First-principles data

According to r2SCAN, Au5ZnGa (Cmcm) has a bare Drude plasma energy of 6.64 eV, a lowest unscreened intraband plasma energy over electric-field directions of 6.25 eV, a plasmonic figure of merit −ε′/ε″ at 633 nm of 0.86, a solar-weighted absorptance of an optically thick sample of 27 %, a daylight transmission at 10 nm thickness of 26 % and a spectral width of the hyperbolic regime of 0.00 eV.
At the r2SCAN level, HgGaAlS4 (I-4) shows a minimum Al–S interatomic distance of 2.26 Å, a minimum Ga–S interatomic distance of 2.28 Å and a minimum Hg–S interatomic distance of 2.56 Å.
At the HSE06 level, C on B's site next to S on N's site in BN (F-43m) (remark: C_B–S_N(0) can rearrange into a lower defect; C_B–S_N(-2) can rearrange into a lower defect; C_B–S_N(-2) has rearranged away from the named sites; C_B–S_N can rearrange into a lower defect) shows an ε(2-/0) − Ev of 5.62 eV and an Ec − ε(2-/0) of 0.17 eV.
According to PBEsol, Zr3Cu3SiGe2 (P-62m) has a min. optical phonon freq. at Γ (imag. as negative) of 126.7 cm⁻¹, an e-ph resistivity at 300 K (I ∥ ab) of 205.2 μΩ-cm, a c-axis electron-phonon resistivity at 300 K of 37.19 μΩ-cm, an electron-phonon mass enhancement parameter λ of 0.459 and an electronic mean free path at T = 300 K of 2.857 nm.
According to r²SCAN+SOC, holes in Li4SrN2 (I41/amd) (remark: The undoped crystal's own electrons and holes change the coefficient by 10 μV/K or more up to 10¹⁸ per cm³ at 900 K, and the second set's often at heavier doping and lower temperature too. Those values hang on the gap, and on giving electrons and holes the same relaxation time. r2SCAN usually makes a gap too narrow. HSE06 gives these bands a gap of 1.83 eV) has a peak thermoelectric power factor per relaxation time at 300 K of 8.1 ×10¹⁰ W/(m K² s), a peak thermoelectric power factor per relaxation time at 600 K of 14 ×10¹⁰ W/(m K² s) and a peak thermoelectric power factor per relaxation time at 900 K of 16 ×10¹⁰ W/(m K² s).
According to r²SCAN+rVV10 with HSE06 band edges, a film of rhodium(111) on Sr-ended strontium stannate (010) (orthorhombic perovskite type) has an Ec − EF at the interface of 0.694 eV.
According to r2SCAN, SrCr2P2 (I4/mmm) has an Im ε_inter at ħω = 3 eV of 9.0 and an Im ε_inter at ħω = 5 eV of 7.5.
According to r2SCAN, WCuSi2 (C2/m) has a density ρ of 9.71 g/cm3, an energy relative to the most stable decomposition products of 32 meV per atom, a cohesive energy per atom of 5.50 eV/atom and a total density of states (TDOS) at EF of 0.18 per eV per atom.